First-principles data

PBE predicts that PtK$_{2}$Si$_{2}$ (P$\bar{3}$m1) has a volume of the unit cell (Z = 1) of 191.5 Å³ and a volume per atom of 38.31 Å³.
r²SCAN+rVV10 gives SnGaNi (F$\bar{4}$3m) a cell volume (Z = 4) of 203.9 Å³.
HSE06+D3(BJ) gives CeNI (P4/nmm) a volume of the conventional unit cell (Z = 2) of 136.6 Å³ and a volume per atom of 22.76 Å³.
Stillinger-Weber (force field) gives CdHgSe2 (P-4m2) a cell volume V (4 atoms) of 111.7 Å³.
PBE gives Li3AgS2 (R-3c) a unit cell volume (hexagonal axes, 36 atoms) of 628.2 Å³ and a volume per atom of 17.45 Å³.
BLYP predicts that SnGeC$_{2}$ (Cmmm) has a volume of the unit cell of 252.6 Å³ and a number of formula units Z of 4.
PET-OMat-S (machine-learned potential) predicts that Cd$_{2}$SSe (R$\bar{3}$m) has a conventional cell volume (hexagonal axes) of 267.2 Å³ and a number of atoms in the cell of 12.
r²SCAN+rVV10 gives In$_{2}$SbP (P$\bar{4}$m2) a cell volume V of 119.3 Å³ and a number of atoms in the cell of 4.
r²SCAN+D3(BJ) predicts that Hf4TiS6Se4 (P3m1) has a cell volume of 343.0 Å³ and a number of formula units Z of 1.
PBE predicts that ICl (P21/c) (remark: it relaxed far from the starting structure) has a cell volume V (16 atoms) of 796.3 Å³.
PET-MAD-S 1.6+D3(BJ) (machine-learned potential) gives Sr4SeSBr4 (C2/m) a volume of the unit cell (Z = 2) of 661.7 Å³ and a volume per atom of 33.08 Å³.
r2SCAN gives Os$_{2}$TaDy (Fm$\bar{3}$m) a unit-cell volume (16 atoms) of 278.1 Å³ and a volume per atom of 17.38 Å³.
r2SCAN predicts that Sn$_{2}$Pt$_{5}$Pd (Pbam) has a cell volume (16 atoms) of 259.8 Å³ and a volume per atom of 16.24 Å³.
PBEsol gives silicon diselenide (SiSe$_{2}$) (I$\bar{4}$2d) a cell volume V of 304.5 Å³ and a number of atoms in the cell of 12.
PET-OMat-S+D3(BJ) (machine-learned potential) gives AlAuTeSe (Pmm2) a cell volume V of 95.03 Å³ and a number of atoms in the cell of 4.
HISS predicts that Re$_{4}$S$_{4}$Te$_{3}$Se (R3m) has a volume of the conventional unit cell (hexagonal axes, 36 atoms) of 734.9 Å³.
LDA predicts that Ca$_{2}$MgS$_{3}$ (Immm) has a conventional cell volume (Z = 2) of 245.5 Å³ and a volume per atom of 20.46 Å³.
PBEsol gives Zn$_{4}$HgAs$_{3}$ (R$\bar{3}$m) a volume of the conventional unit cell (hexagonal axes, 24 atoms) of 477.9 Å³.
SevenNet-0 (machine-learned potential) predicts that TiNiSi4 (P4/mmm) has a unit cell volume of 90.80 Å³ and a number of atoms in the cell of 6.
PBE gives Ga$_{2}$Al$_{2}$ZnCdO$_{8}$ (C2/m) a unit cell volume of 304.0 Å³ and a number of formula units Z of 2.
r²SCAN+rVV10 predicts that Zn$_{2}$TeS (Cm) has a volume of the conventional unit cell of 375.2 Å³ and a number of atoms in the cell of 16.
RPBE gives Cs2Ag2TiS4 (P42/mcm) a conventional cell volume (18 atoms) of 565.0 Å³.
r²SCAN+rVV10 predicts that NaGaSnP2 (R3m) has a volume of the conventional unit cell (hexagonal axes) of 349.6 Å³ and a number of formula units Z of 3.
SevenNet-l3i5 (machine-learned potential) gives Rh$_{3}$Hf (Pm$\bar{3}$m) a volume of the unit cell (Z = 1) of 61.79 Å³.
PBEsol gives AlNb$_{6}$Ti (R$\bar{3}$m) a volume of the conventional unit cell (hexagonal axes, 24 atoms) of 410.9 Å³.
r2SCAN gives Hg$_{2}$Cd$_{3}$S$_{4}$Te (Imm2) a volume of the unit cell of 549.5 Å³ and a number of formula units Z of 2.
r²SCAN+rVV10 predicts that WSnS$_{2}$ (P6$_{3}$/mmc) has a cell volume V of 164.4 Å³ and a number of atoms in the cell of 8.
PBEsol gives RhCoIr$_{2}$Ba$_{2}$B$_{4}$ (C222) a cell volume (20 atoms) of 331.3 Å³.
r2SCAN predicts that InW$_{2}$Si$_{3}$ (P4mm) has a unit-cell volume of 90.44 Å³ and a number of formula units Z of 1.
r2SCAN predicts that Fe(OH)$_{2}$Cl·H$_{2}$O (P1) has a conventional cell volume of 100.6 Å³ and a number of atoms in the cell of 9.
PET-OMat-S (machine-learned potential) gives MgCdSe$_{2}$ (Cmc2$_{1}$) a unit cell volume of 424.0 Å³ and a number of formula units Z of 4.
rev-vdW-DF2 gives NaHgF3 (Pnma) a unit cell volume (Z = 4) of 304.0 Å³.